Computed values

At the r²SCAN level, Rb5SiO4(OH) (space group C2/m, No. 12) shows an O 2p electron count per atom (filled states) of 5.3 and an occupied O 2p band centre relative to the VBM of -1.55 eV.
At the r2SCAN+rVV10 level, SrLaCuTe3 (space group Pnma, No. 62) shows a La 5d electron count per atom (filled states) of 2.0, a La 4f electron count per atom (filled states) of 0.2, an occupied La 4f band centre relative to the VBM of -1.26 eV, a Cu 3d electron count per atom (filled states) of 9.8, an occupied Cu 3d band centre relative to the VBM of -1.92 eV and a Te 5s electron count per atom (filled states) of 1.7.
According to r²SCAN, Pd9CuSb2 (space group P4/mmm) has a Pd 4d electron count per atom (filled states) of 9.4, an occupied Pd 4d band center relative to the Fermi level of -2.71 eV, a Cu 3d electron count per atom (filled states) of 9.8, an occupied Cu 3d band center relative to the Fermi level of -1.90 eV, a Sb 5s electron count per atom (filled states) of 1.6 and an occupied Sb 5s band center relative to the Fermi level of -9.83 eV.
According to r²SCAN, IrPS (space group P21/c) has an Ir 5d electron count per atom (filled states) of 7.9, an occupied Ir 5d band centre relative to the VBM of -3.26 eV, a P 3p electron count per atom (filled states) of 3.3, an occupied P 3p band centre relative to the VBM of -4.55 eV, a S 3p electron count per atom (filled states) of 4.4 and an occupied S 3p band centre relative to the VBM of -4.81 eV.
According to r²SCAN, Nb3Rh (space group Fm-3m, No. 225) has a Nb 4d electron count per atom (filled states) of 4.2, an occupied Nb 4d band center relative to the Fermi level of -2.39 eV, a Rh 4d electron count per atom (filled states) of 8.1 and an occupied Rh 4d band center relative to the Fermi level of -3.58 eV.
At the r²SCAN level, HfRuSn (space group P-62m, No. 189) shows a Hf 5d electron count per atom (filled states) of 3.0, an occupied Hf 5d band center relative to the Fermi level of -2.50 eV, a Ru 4d electron count per atom (filled states) of 7.5, an occupied Ru 4d band center relative to the Fermi level of -2.33 eV, a Sn 5s electron count per atom (filled states) of 1.2 and an occupied Sn 5s band center relative to the Fermi level of -8.44 eV.
According to r2SCAN+rVV10, W2MoTe2S4 (space group P3m1) has a W 5d electron count per atom (filled states) of 4.9, an occupied W 5d band centre relative to the VBM of -4.58 eV, a Mo 4d electron count per atom (filled states) of 5.5, an occupied Mo 4d band centre relative to the VBM of -2.62 eV, a Te 5s electron count per atom (filled states) of 1.8 and an occupied Te 5s band centre relative to the VBM of -11.68 eV.
At the r²SCAN level, GaSb4F13 (space group I-4, No. 82) shows a Sb 5p electron count per atom (filled states) of 1.2, an occupied Sb 5p band centre relative to the VBM of -3.65 eV, a F 2p electron count per atom (filled states) of 5.6 and an occupied F 2p band centre relative to the VBM of -3.32 eV.
According to r²SCAN, Rb2TiW3O12 (space group C2, No. 5) has a Rb 4p electron count per atom (filled states) of 6.0, an occupied Rb 4p band centre relative to the VBM of -8.89 eV, a Ti 3d electron count per atom (filled states) of 1.9, an occupied Ti 3d band centre relative to the VBM of -2.85 eV, a W 5d electron count per atom (filled states) of 3.1 and an occupied W 5d band centre relative to the VBM of -4.10 eV.
At the r²SCAN level, Hf2Co3Ga4 (space group Fmmm, No. 69) shows a Hf 5d electron count per atom (filled states) of 3.1, an occupied Hf 5d band center relative to the Fermi level of -2.50 eV, a Co 3d electron count per atom (filled states) of 7.9, an occupied Co 3d band center relative to the Fermi level of -1.87 eV, a Ga 4s electron count per atom (filled states) of 1.1 and an occupied Ga 4s band center relative to the Fermi level of -6.83 eV.
At the r²SCAN level, Ca2Pt4Zn3Ge (space group P-4m2, No. 115) shows a Pt 5d electron count per atom (filled states) of 9.3, an occupied Pt 5d band center relative to the Fermi level of -3.35 eV, a Zn 3d electron count per atom (filled states) of 10, an occupied Zn 3d band center relative to the Fermi level of -7.30 eV, a Ge 4s electron count per atom (filled states) of 1.6 and an occupied Ge 4s band center relative to the Fermi level of -9.04 eV.
According to r²SCAN, RhTeS2 (space group R-3m, No. 166) has a S 3p electron count per atom (filled states) of 4.4 and an occupied S 3p band center relative to the Fermi level of -4.36 eV.
At the r²SCAN level, TiTaSi (space group Fddd, No. 70) shows a Ti 3d electron count per atom (filled states) of 2.9, an occupied Ti 3d band center relative to the Fermi level of -1.66 eV, a Ta 5d electron count per atom (filled states) of 4.2, an occupied Ta 5d band center relative to the Fermi level of -2.27 eV, a Si 3p electron count per atom (filled states) of 3.0 and an occupied Si 3p band center relative to the Fermi level of -4.00 eV.
According to r²SCAN, TmMnGe (space group Pnma, No. 62) has a Tm 5d electron count per atom (filled states) of 2.2, an occupied Tm 5d band center relative to the Fermi level of -2.50 eV, a Mn 3d electron count per atom (filled states) of 5.5, an occupied Mn 3d band center relative to the Fermi level of -3.17 eV, a Ge 4s electron count per atom (filled states) of 1.4 and an occupied Ge 4s band center relative to the Fermi level of -9.15 eV.
At the r2SCAN+U level, CoRhNbO6 (space group P42nm, No. 102) shows an O 2p electron count per atom (filled states) of 4.8 and an occupied O 2p band center relative to the Fermi level of -3.97 eV.
According to r²SCAN, Li3PrSb2 (space group P-3m1, No. 164) has a Pr 5d electron count per atom (filled states) of 2.0, a Sb 5s electron count per atom (filled states) of 1.6, an occupied Sb 5s band center relative to the Fermi level of -9.22 eV, a Sb 5p electron count per atom (filled states) of 4.4 and an occupied Sb 5p band center relative to the Fermi level of -2.36 eV.
At the r²SCAN level, BaFe3As3 (space group P21/m, No. 11) shows an As 4p electron count per atom (filled states) of 4.1 and an occupied As 4p band center relative to the Fermi level of -3.22 eV.
According to r²SCAN, hexagonal Mn5Si3 (space group P63/mcm) has a Mn 3d electron count per atom (filled states) of 5.9, an occupied Mn 3d band center relative to the Fermi level of -2.50 eV, a Si 3p electron count per atom (filled states) of 3.2 and an occupied Si 3p band center relative to the Fermi level of -4.32 eV.
At the r²SCAN level, SrCuSbS3 (space group Pbam, No. 55) shows a Cu 3d electron count per atom (filled states) of 9.8, an occupied Cu 3d band centre relative to the VBM of -1.66 eV, a Sb 5s electron count per atom (filled states) of 1.8, an occupied Sb 5s band centre relative to the VBM of -8.94 eV, a Sb 5p electron count per atom (filled states) of 2.5 and a S 3p electron count per atom (filled states) of 4.9.
According to r2SCAN+U, GdFeO3 (space group Pnma, No. 62) has an O 2p electron count per atom (filled states) of 5.0 and an occupied O 2p band centre relative to the VBM of -2.47 eV.
At the r²SCAN level, perovskite SrHfS3 shows a Hf 5d electron count per atom (filled states) of 2.6, a S 3p electron count per atom (filled states) of 4.9 and an occupied S 3p band centre relative to the VBM of -2.46 eV.
According to r²SCAN, BaCa2LaAu4 (space group R-3m, No. 166) has a Ba 5p electron count per atom (filled states) of 6.0, an occupied Ba 5p band center relative to the Fermi level of -13.92 eV, a La 5d electron count per atom (filled states) of 2.7, an occupied La 5d band center relative to the Fermi level of -2.39 eV, a La 4f electron count per atom (filled states) of 0.2 and an occupied La 4f band center relative to the Fermi level of -2.75 eV.
According to r²SCAN, CsZn4(BO3)(PO4)2 (space group P21/m, No. 11) has a P 3p electron count per atom (filled states) of 1.0, an occupied P 3p band centre relative to the VBM of -5.10 eV, an O 2p electron count per atom (filled states) of 5.2 and an occupied O 2p band centre relative to the VBM of -2.96 eV.
At the r²SCAN level, Sr2BiAlO6 (space group Fm-3m, No. 225) shows an O 2p electron count per atom (filled states) of 5.2 and an occupied O 2p band centre relative to the VBM of -2.10 eV.
At the r²SCAN level, Ni2In-type FeNiGe shows a Ge 4p electron count per atom (filled states) of 3.3 and an occupied Ge 4p band center relative to the Fermi level of -4.60 eV.
At the r²SCAN level, Sr2Rh4BiAs3 (space group P-4m2, No. 115) shows an As 4s electron count per atom (filled states) of 1.7, an occupied As 4s band center relative to the Fermi level of -11.75 eV, an As 4p electron count per atom (filled states) of 3.7 and an occupied As 4p band center relative to the Fermi level of -4.10 eV.
According to r²SCAN, CuNiCo4S8 (space group F-43m, No. 216) has a S 3p electron count per atom (filled states) of 4.5 and an occupied S 3p band center relative to the Fermi level of -4.21 eV.
At the r²SCAN level, Ra2RuF8 (space group C2/m, No. 12) shows a Ru 4d electron count per atom (filled states) of 5.6, an occupied Ru 4d band centre relative to the VBM of -3.85 eV, a F 2p electron count per atom (filled states) of 5.7 and an occupied F 2p band centre relative to the VBM of -4.07 eV.
At the r²SCAN level, BaMgInGa2 (space group I-4m2, No. 119) shows a Ba 5p electron count per atom (filled states) of 6.0, an occupied Ba 5p band center relative to the Fermi level of -13.64 eV, an In 5s electron count per atom (filled states) of 1.1, an occupied In 5s band center relative to the Fermi level of -5.88 eV, an In 5p electron count per atom (filled states) of 2.4 and an occupied In 5p band center relative to the Fermi level of -2.98 eV.
According to r²SCAN, Ni3Rh3Se8 (space group R-3m) has a Ni 3d electron count per atom (filled states) of 8.7, an occupied Ni 3d band center relative to the Fermi level of -2.09 eV, a Rh 4d electron count per atom (filled states) of 8.0, an occupied Rh 4d band center relative to the Fermi level of -2.87 eV, a Se 4p electron count per atom (filled states) of 4.4 and an occupied Se 4p band center relative to the Fermi level of -4.06 eV.
At the r²SCAN level, Cr2PdPt5 (space group Pbam, No. 55) shows a Cr 3d electron count per atom (filled states) of 4.8, an occupied Cr 3d band center relative to the Fermi level of -2.18 eV, a Pd 4d electron count per atom (filled states) of 9.3, an occupied Pd 4d band center relative to the Fermi level of -3.17 eV, a Pt 5d electron count per atom (filled states) of 9.0 and an occupied Pt 5d band center relative to the Fermi level of -3.57 eV.
At the r2SCAN+rVV10 level, CsCl4 (space group P21/c, No. 14) shows a Cs 5p electron count per atom (filled states) of 6.0, an occupied Cs 5p band centre relative to the VBM of -6.07 eV, a Cl 3p electron count per atom (filled states) of 5.2 and an occupied Cl 3p band centre relative to the VBM of -1.81 eV.